Simulation summary

Q: What does r2SCAN give for tetragonal Y2AgIn8 (space group P4/mmm, no. 123)?
A: The lightness (L*) is 87, the CIELAB a* is 1, the colour coordinate b* is 2 and the metric chroma C*_ab is 2.

Task: estimate the r2SCAN result for RhAuSn4 (space group Pbam).
Answer: lightness (L*) 83, CIELAB a* -1, colour coordinate b* 0.00 and metric chroma C*_ab 1

Task: estimate the r2SCAN result for orthorhombic Ti2ZnGe3 (space group Amm2, no. 38).
Answer: lightness (L*) 78, CIELAB a* -1, colour coordinate b* 3 and metric chroma C*_ab 3

Q: What does r2SCAN give for tetragonal CaScRh2 (space group P4/mmm, no. 123)?
A: The lightness (L*) is 78, the CIELAB a* is -3, the colour coordinate b* is 21 and the metric chroma C*_ab is 22.

Task: estimate the r2SCAN+rVV10 result for trigonal Sr3Rh2Pd2Sb4 (space group P-3m1, no. 164).
Answer: lightness (L*) 75, CIELAB a* 0.00, colour coordinate b* 6 and metric chroma C*_ab 6

Q: What does r2SCAN give for Ag3Ga4 (space group C2/m)?
A: The lightness (L*) is 90, the CIELAB a* is -1, the colour coordinate b* is -1 and the metric chroma C*_ab is 1.

Task: estimate the r2SCAN result for monoclinic NiGeAs4 (space group P2_1/c, no. 14).
Answer: lightness (L*) 81, CIELAB a* -1, colour coordinate b* -1 and metric chroma C*_ab 1

Q: What does r2SCAN give for tetragonal BiSc8S4 (space group I4/m, no. 87)?
A: The lightness (L*) is 74, the CIELAB a* is 1, the colour coordinate b* is 10 and the metric chroma C*_ab is 10.

Q: What does r2SCAN give for Sr2Pd2Cu15 (space group R-3m)?
A: The lightness (L*) is 81, the CIELAB a* is 2, the colour coordinate b* is 4 and the metric chroma C*_ab is 4.

Task: estimate the r2SCAN result for rhombohedral Zn2Ga3Al6 (space group R-3m, no. 166).
Answer: lightness (L*) 96, CIELAB a* 1, colour coordinate b* 0.00 and metric chroma C*_ab 1

Q: What does r2SCAN give for cubic EuB6 (space group Pm-3m, no. 221)?
A: The lightness (L*) is 56, the CIELAB a* is -1, the colour coordinate b* is -10 and the metric chroma C*_ab is 10.

Task: estimate the r2SCAN result for Ni3Ge (space group I4/mmm).
Answer: lightness (L*) 82, CIELAB a* 0.00, colour coordinate b* 9 and metric chroma C*_ab 9

Task: estimate the r2SCAN result for monoclinic Ba2AcPaN4 (space group P2/m, no. 10).
Answer: lightness (L*) 56, CIELAB a* 0.00, colour coordinate b* -3 and metric chroma C*_ab 3

Task: estimate the r2SCAN result for monoclinic Ca3Mg7Zn4 (space group C2/m, no. 12).
Answer: lightness (L*) 90, CIELAB a* 2, colour coordinate b* 5 and metric chroma C*_ab 5

Task: estimate the r2SCAN result for monoclinic Pd5Zn2 (space group C2/c, no. 15).
Answer: lightness (L*) 82, CIELAB a* 0.00, colour coordinate b* 4 and metric chroma C*_ab 4

Q: What does r2SCAN give for cubic Cu2Hg2SF6 (space group Fd-3m, no. 227)?
A: The lightness (L*) is 33, the CIELAB a* is 5, the colour coordinate b* is -6 and the metric chroma C*_ab is 8.

Task: estimate the r2SCAN result for tetragonal V3Mo2Rh (space group P4/mmm, no. 123).
Answer: lightness (L*) 83, CIELAB a* 2, colour coordinate b* 5 and metric chroma C*_ab 6

Task: estimate the r2SCAN result for rhombohedral LaYSeS (space group R3m, no. 160).
Answer: lightness (L*) 69, CIELAB a* 12, colour coordinate b* 26 and metric chroma C*_ab 28

Q: What does r2SCAN give for cubic YMgPd4 (space group F-43m, no. 216)?
A: The lightness (L*) is 83, the CIELAB a* is -6, the colour coordinate b* is 8 and the metric chroma C*_ab is 10.

Q: What does r2SCAN give for tetragonal VNiZn2 (space group P4/mmm, no. 123)?
A: The lightness (L*) is 79, the CIELAB a* is 1, the colour coordinate b* is -1 and the metric chroma C*_ab is 2.

Q: What does r2SCAN give for cubic ScNi4Zn (space group F-43m, no. 216)?
A: The lightness (L*) is 83, the CIELAB a* is 3, the colour coordinate b* is 12 and the metric chroma C*_ab is 12.

Task: estimate the r2SCAN result for tetragonal Sr2PtAu3In4 (space group P-4m2, no. 115).
Answer: lightness (L*) 87, CIELAB a* -2, colour coordinate b* 9 and metric chroma C*_ab 9

Q: What does r2SCAN give for monoclinic Ca2ZnSn2 (space group C2/m, no. 12)?
A: The lightness (L*) is 78, the CIELAB a* is 1, the colour coordinate b* is -3 and the metric chroma C*_ab is 3.

Q: What does r2SCAN give for cubic ScMgPdIn (space group F-43m, no. 216)?
A: The lightness (L*) is 68, the CIELAB a* is 15, the colour coordinate b* is 8 and the metric chroma C*_ab is 17.